First-principles data

[r2SCAN] monoclinic CoNi2Au3Sn6 (C2/m, no. 12): conventional cell volume = 466.7 Å³, number of atoms in the cell = 24
[PET-OMat-S (machine-learned potential)] orthorhombic TiNbRu3Ga (Amm2, no. 38): conventional cell volume = 178.6 Å³, number of atoms in the cell = 12
[TM] trigonal Li2SnF6 (lithium hexafluorostannate) (P-31m, no. 162): conventional cell volume = 94.77 Å³, number of formula units Z = 1
[PET-OMat-S+D3(BJ) (machine-learned potential)] Bi2Sb2SeTe5 (Pm): conventional cell volume = 318.3 Å³, number of formula units Z = 1, volume per atom = 31.83 Å³
[PBE] wurtzite gallium monoarsenide: conventional cell volume = 95.91 Å³, number of formula units Z = 2
[r²SCAN+rVV10] orthorhombic BaIn2Te4 (Cccm, no. 66): conventional cell volume = 1057 Å³, number of formula units Z = 4
[PBE] zinc blende beryllium monosulfide (F-43m, no. 216): conventional cell volume = 115.8 Å³, number of formula units Z = 4
[PBE+U] PbNiAsO4 (P-1): conventional cell volume = 246.4 Å³, number of atoms in the cell = 14
[r2SCAN] trigonal GeO2 (germanium oxide) (P-3m1, no. 164): conventional cell volume (Z = 1) = 34.32 Å³
[MACE-MPA-0+D3(BJ) (machine-learned potential)] rhombohedral KBiS2 (potassium bismuth disulfide) (R-3m, no. 166): conventional cell volume (hexagonal axes) = 319.6 Å³, number of formula units Z = 3
[r2SCAN] TiNi2P2 (P-3m1): conventional cell volume = 66.20 Å³, number of formula units Z = 1
[TM] anti-ThCr2Si2-type Er2BiO2: conventional cell volume (Z = 2) = 196.9 Å³
[PBEsol] rhombohedral Pb5C2Ge3 (R3m, no. 160): conventional cell volume (hexagonal axes, 30 atoms) = 783.7 Å³, volume per atom = 26.12 Å³
[MACE-MPA-0 (machine-learned potential)] AuSnAs (C2): conventional cell volume = 317.2 Å³, number of atoms in the cell = 12
[rigid-ion Morse (force field)] trigonal MgZnO2 (P-3m1, no. 164): conventional cell volume = 111.4 Å³, number of formula units Z = 3
[r2SCAN] orthorhombic CaCo3 (Cmcm, no. 63): conventional cell volume = 261.9 Å³, number of formula units Z = 4, volume per atom = 16.37 Å³